[r2SCAN with hybrid band edges] Al0.5Pr0.5O1.29N0.14 gate dielectric on 4H-SiC (remark: a learned potential made the glass; this method failed a lab check: barrier for electrons; 4f levels left out): conduction band offset (barrier for electrons) = 0.774 eV
[r2SCAN+rVV10] C10H10Br4I2N2O2U (space group No. 2): number of electrons in occupied 5f states per U atom = 2.8, occupied U 5f band centre relative to the VBM = -1.82 eV, number of electrons in occupied 2p states per C atom = 2.7, occupied C 2p band centre relative to the VBM = -5.14 eV, number of electrons in occupied 2p states per O atom = 4.3, occupied O 2p band centre relative to the VBM = -2.92 eV
[r²SCAN] VMnNi2 (space group P4/mmm): net magnetization = 0.46 μB per atom
[r2SCAN with HSE06 band edges] wolframite-type indium niobate, vacant O site, Wyckoff site 4g, x = 0.24, y = 0.12, z = 0.6 (remark: further charges may be stable): unpaired electron number in the q = +2 state = 0.00, unpaired electron number in the q = 0 state = 0.00, unpaired electron number in the q = -1 state = 1
[HSE] Mn-Sn compound Mn3Sn (space group No. 225) (remark: not the ground state): net magnetization = 3.00 μB per atom
[r²SCAN] YAlB4 (space group Pbam): number of electrons in occupied 4d states per Y atom = 2.1, occupied Y 4d band center relative to the Fermi level = -4.29 eV, number of electrons in occupied 3p states per Al atom = 1.5, occupied Al 3p band center relative to the Fermi level = -6.75 eV, number of electrons in occupied 2p states per B atom = 2.6, occupied B 2p band center relative to the Fermi level = -4.82 eV
[GFN1-xTB (tight binding)] MoNbSSe3 (space group No. 25), Te incorporated on the S sublattice, 1 of 4 replaced: DOS near EF (about ±0.4 eV) = 0.614 states/eV per atom
[r²SCAN] La4SiN2 (space group Cmcm): C_abs/V of a small sphere in water (400–700 nm) = 17 μm²/μm³, C_abs/V of a small sphere in water (700–1350 nm) = 6.5 μm²/μm³
[r2SCAN with HSE06 band edges] BeCu2SiSe4 (space group No. 121), antisite Si on the Be sublattice, Δμ at the growth limit of lowest defect ΔHf (remark: further charges may be stable): energy of formation for net charge +2 with the electron chemical potential at the VBM = 0.71 eV, energy of formation for net charge 0 with the electron chemical potential at the VBM = 2.01 eV, energy of formation for net charge -1 with the electron chemical potential at the VBM = 3.48 eV, energy of formation for net charge -2 with the electron chemical potential at the VBM = 5.23 eV
[r2SCAN+rVV10] potassium neptunium iodide KNp2I6 (space group No. 162): Np-projected spin moment magnitude from a calculation with spin-orbit coupling = 3.99 μ_B, total spin mag. moment incl. SO coupling = 8.77 μB per formula unit
[r²SCAN] Mg-Rh-Bi compound Mg8RhBi2 (space group No. 12): Vzz at the Rh nucleus = -2.16 ×10²¹ V/m², asymmetry parameter of the electric field gradient at Rh = 0.15, Vzz at the Bi nucleus = -7.49 ×10²¹ V/m², asymmetry parameter of the electric field gradient at Bi = 0.97, absolute value of eQV_zz/h at the bismuth nucleus = 76.4 MHz, max. NQR freq. (Bi) = 11.7 MHz
[HSE] Cd4ZnS5 (space group I-4): calculated direct band gap = 2.32 eV, calculated band gap with SOC = 2.30 eV
[HSE] strontium indium phosphide Sr3In2P4 (space group No. 58): calculated VBM–CBM gap = 1.33 eV
[r2SCAN+rVV10] CaSr3Sb2S (space group No. 71): valence-band separation Ev1 − Ev2 = 0.00 eV
[r2SCAN with HSE06 band edges] bismuth gallium oxide Bi25GaO39 (space group No. 1), interstitial Bi, Δμ at the growth limit of lowest defect ΔHf (remark: further charges may be stable): energy of formation for net charge +3 with the electron chemical potential at the VBM = -3.69 eV, energy of formation for net charge +1 with the electron chemical potential at the VBM = 1.43 eV
[r2SCAN+SOC] Nb6Cr5Ni (space group Immm), -3.6% uniaxial strain along [001], other dimensions held: DOS near EF (about ±0.4 eV) = 0.870 states/eV per atom
[GGA-PBEsol] scandium indium nitride Sc2InN3 (space group No. 164), +1% [0001] uniaxial strain: mean atomic volume = 11.7 Å³ per atom
[HSE] Ta-Zn compound TaZn3 (space group No. 123): lowest Γ-point phonon frequency excluding acoustic modes (imaginary reported as negative) = 104.5 1/cm
[r²SCAN] indium aluminum nitride InAlN2 (space group No. 33) (remark: signs depend on the cell's orientation): frequency-doubling coefficient d32 = -2.28 pm/V, frequency-doubling coefficient d31 = 1.43 pm/V, frequency-doubling coefficient d33 = -0.24 pm/V
[r²SCAN] tetragonal aluminum sulfide: bulk modulus divided by modulus of rigidity = 1.75, vl = 7.18 km s⁻¹, transverse speed of sound = 4.09 km s⁻¹, average sound velocity = 4.55 km s⁻¹, Debye characteristic temperature = 511 K, κL,min = 1.2 W/(m K)
[r²SCAN] In4Sb3As (space group No. 215), As 3d, reference: arsenic, in space group 166: binding energy relative to the Fermi level = 40.41 eV, core-level shift (CLS) = -1.29 eV, initial-state component of the XPS chemical shift = -1.18 eV, final-state screening contribution to the chemical shift = -0.11 eV
[HSE] monoclinic Cu2SiS3, Ni incorporated on the Cu sublattice, position 4a, x/a = 0, y/b = 0.25, z/c = 0.5: charge-state transition level (+/0) referenced to the VBM = 0.31 eV, charge-state transition level (+/0) under the CBM = 2.14 eV, charge-state transition level (0/-) referenced to the VBM = 2.19 eV, charge-state transition level (0/-) under the CBM = 0.27 eV
[r²SCAN] Ba-Pd-In-Ga compound BaPd2In2Ga (space group No. 123): ε2^inter(0.5 eV) = 34, ε2^inter(0.75 eV) = 34, ε2^inter(1 eV) = 37, ε2^inter(1.25 eV) = 20, ε2^inter(1.5 eV) = 15, ε2^inter(2 eV) = 21
[r²SCAN] scandium zirconium nitride ScZrN2 (space group No. 123): mean atomic volume = 11.7 Å³ per atom
[r2SCAN+rVV10] CuBe2GaSe4 (space group I-4): modulus of rigidity = 43 GPa, Young's modulus E = 110 GPa
[PBEsol+DMFT] Sc3Fe2Ru6Ni (space group R-3m): largest long-lived d-shell local moment in the paramagnetic state = 1.364 μ_B, highest instantaneous on-site magnetic moment of the d electrons = 2.163 μ_B, mass enhancement m*/m = 2.090
[r2SCAN+rVV10] GdCeH2Cl4 (space group No. 187): net magnetization = 0.00 μB per atom
[r²SCAN] β-uranium disilicide (space group No. 191) (remark: doubtful: the cell isn't fully relaxed; without LO-TO splitting): top zone-centre optical mode = 461 1/cm
[r2SCAN+rVV10] thallium neodymium yttrium telluride Tl3Nd2YTe6 (space group No. 12): number of electrons in occupied 6s states per Tl atom = 1.9, occupied Tl 6s band centre relative to the VBM = -5.33 eV, number of electrons in occupied 6p states per Tl atom = 1.0, number of electrons in occupied 5d states per Nd atom = 1.9, number of electrons in occupied 4d states per Y atom = 1.8, number of electrons in occupied 5s states per Te atom = 1.7
[r2SCAN shifted to the HSE06 gap] sodium gold carbide NaAuC2 (space group No. 123): calculated absorption threshold measured from the band-gap energy = 1.09 eV, optical absorption edge at 10 μm⁻¹ (direct transitions only) = 3.17 eV, linear absorption coefficient (direct transitions, 589 nm) = 0.00 per μm, ideal solar cell efficiency for a 0.5 μm thick absorber with direct absorption only = 3.5 %
[r²SCAN] LaPN2 (space group No. 15), evaluated at temperature T = 600 K: median mean free path Λ of thermal energy carriers = 11 nm, thermal-conductivity-weighted median phonon group velocity = 2.6 km s⁻¹, thermal-conductivity-weighted median phonon lifetime = 3.7 ps
[HSE] Ba2IrO4 (space group I4/mmm), (100) surface, 8.0 Å film (remark: doubtful: it includes the strain energy of another functional's geometry): γ_surf = 0.88 J/m²